DFT results

PET-OMat-S (machine-learned potential) predicts that AsBaP2 [P-1] has a formation energy of -0.6 eV/atom.
mBEEF predicts that MgO6Zn5 [P-3m1] (uniaxial strain ∥ [0001]: +1%, transverse dimensions constant) has an energy relative to the unstrained cell of 1.545 meV/atom and a uniaxial stress, positive in tension of 2.550 GPa.
r2SCAN gives Fe2Mn3Si3 [Pn-3m] a volume of 11 Å³/atom.
r2SCAN+rVV10 with HSE06 band edges predicts that a V(Na) center in antifluorite Na2Se [Fm-3m] (remark: further charges may be stable) has a transition level above valence band (0/-1) of 1.14 eV and a transition level below conduction band (0/-1) of 1.91 eV.
r2SCAN with HSE06's shift gives amorphous Ge28Sn11Te61 (remark: a learned potential made the glass; this method failed a lab check: Tauc gap, between like materials) a calculated Tauc gap of 0.372 eV.
r2SCAN predicts that Sc3Ga2Al [P4/mmm] has a colour CIELAB (L*) of 81, a colour CIELAB (a*) of 0.00, a colour CIELAB (b*) of 2 and a colour CIELAB (C*) of 2.
r2SCAN+U predicts that NaCa2PuBr8 [P2/m] has an energy above hull of 20 meV/atom and a density of 4.08 g/cm³.
r2SCAN+rVV10 gives AgBr6K2Y [P21/c] a nearest neighbours (Y–Br) of 2.78 Å, a nearest neighbours (Ag–Br) of 2.82 Å and a nearest neighbours (K–Br) of 3.25 Å.